According to r2SCAN+rVV10, chalcopyrite BeGeN2 has a cell volume (16 atoms) of 146.6 Å³.

According to DFT (r2SCAN), intermetallic SrZn2 in P63/mmc, no. 194 has a cell volume of 266.8 Å³, a number of atoms in the cell of 12 and a volume per atom of 22.23 Å³.

According to DFT (r2SCAN), the yttrium iridium germanide Y4IrGe3 in Pmm2, no. 25 has a cell volume of 180.5 Å³ and a number of formula units Z of 1.

According to DFT (PBEsol), Ge4SnSTe4 in R-3m, no. 166 has a unit cell volume (hexagonal axes) of 756.5 Å³ and a number of formula units Z of 3.